DFT results

According to PBE+D3(BJ), a sheet of GeP (space group C2/m) (1 layer) has a cleavage energy of 0.52 J/m2.
At the r²SCAN level, In3ZrY3Lu (space group P-6c2) shows a magnetic moment of 0.04 μB/atom.